Computed values

crystal; symmetry; theory; remark; result
Bi₃LiNa₂S₆; #10; PET-MAD-S 1.6 (machine-learned potential); -; "volume of the unit cell 268.3 Å³; number of formula units Z 1"
PdIrCoY₄; #10; HSE06 hybrid DFT; -; "volume of the unit cell 311.3 Å³; number of atoms in the cell 14"
InSr; #221; DFT (PBEsol); -; volume of the unit cell (Z = 1) 64.29 Å³
YbLaS₃; #62; r2SCAN meta-GGA; -; "volume of the unit cell 492.4 Å³; number of atoms in the cell 20"
NaCuMgSiS4; Pc; r2SCAN meta-GGA; -; "volume of the unit cell 332.6 Å³; number of formula units Z 2"
RbO₃I; #160; WC; -; "volume of the unit cell (hexagonal axes) 268.6 Å³; number of formula units Z 3"
SnHfS₄; #26; r2SCAN+D3(BJ); -; "volume of the unit cell 276.0 Å³; number of atoms in the cell 12"
Bi4Te2S; R-3m; GFN1-xTB (tight binding); doubtful: it relaxed to a cell whose proportions differ from the given one's by over 8%; volume of the unit cell (hexagonal axes, Z = 3) 607.6 Å³
wurtzite CdO; -; DFT (PBEsol); -; volume of the unit cell (4 atoms) 64.34 Å³
ordered Sc₀.₅Al₀.₅N; #166; PET-OMat-S (machine-learned potential); -; "volume of the unit cell (hexagonal axes, 12 atoms) 119.9 Å³; volume per atom 9.989 Å³"
Al₄RhMg; #51; r2SCAN meta-GGA; -; "volume of the unit cell 205.0 Å³; number of atoms in the cell 12"
MgHf2TaN4; P4/mmm; r2SCAN meta-GGA; -; "volume of the unit cell (8 atoms) 87.76 Å³; volume per atom 10.97 Å³"
La2Pt2In; P4/mbm; r2SCAN meta-GGA; -; volume of the unit cell (10 atoms) 247.9 Å³
AlB2-type LuB₂; -; DFT (PBE); -; "volume of the unit cell 33.50 Å³; number of atoms in the cell 3"
AuLiCl₂; #123; PET-OMat-S (machine-learned potential); -; "volume of the unit cell 75.75 Å³; number of formula units Z 1; volume per atom 18.94 Å³"
Rb₃Ti₃O₂₀P₅; #29; PBE0; -; volume of the unit cell (Z = 4) 1726 Å³
Au₅Ni; #65; r2SCAN-L; -; volume of the unit cell (12 atoms) 202.7 Å³
AuBa₂; #64; DFT (PBEsol); -; "volume of the unit cell (12 atoms) 568.6 Å³; volume per atom 47.39 Å³"
SrC₂-I; -; r2SCAN meta-GGA; -; "volume of the unit cell 114.8 Å³; number of atoms in the cell 6; volume per atom 19.13 Å³"
PdHf₂N; #166; TM; -; volume of the unit cell (hexagonal axes, Z = 3) 179.6 Å³
Mn₂MgBr₆; #12; r2SCAN+U+rVV10; -; "volume of the unit cell 483.1 Å³; number of atoms in the cell 18; volume per atom 26.84 Å³"
MnSrSbF; #129; PET-OMat-S (machine-learned potential); doubtful: it relaxed to a cell whose proportions differ from the given one's by over 8%; volume of the unit cell (Z = 2) 191.0 Å³
Au₃RbSi; #160; DFT (PBEsol); -; "volume of the unit cell (hexagonal axes) 340.7 Å³; number of formula units Z 3"
GaLiTe₂; #92; r2SCAN+rVV10; -; "volume of the unit cell 491.5 Å³; number of atoms in the cell 16"
NiSi; Pmmn; MACE-MPA-0 (machine-learned potential); doubtful: it relaxed to a cell whose proportions differ from the given one's by over 8%; "volume of the unit cell 46.13 Å³; number of formula units Z 2"
PdGdKO₃; #12; r2SCAN+rVV10; -; "volume of the unit cell 355.2 Å³; number of formula units Z 4"
SnCrCs₂Cl₆; #123; r2SCAN+rVV10; -; "volume of the unit cell 291.0 Å³; number of atoms in the cell 10; volume per atom 29.10 Å³"
Au2ZnAl2; Pmmn; r2SCAN meta-GGA; -; "volume of the unit cell 172.1 Å³; number of atoms in the cell 10"
Zn₄SbAsI₂; #82; HSE06 hybrid DFT; -; "volume of the unit cell 478.1 Å³; number of formula units Z 2"
Cu₃Na₃Sb₂Se₂S₆; #1; r2SCAN meta-GGA; -; volume of the unit cell (Z = 1) 382.7 Å³
rutile GeO₂; -; PET-MAD-S 1.6 (machine-learned potential); -; "volume of the unit cell 55.87 Å³; number of formula units Z 2"
Fe₇W₆; #166; r2SCAN meta-GGA; doubtful; "volume of the unit cell (hexagonal axes) 517.3 Å³; number of atoms in the cell 39; volume per atom 13.26 Å³"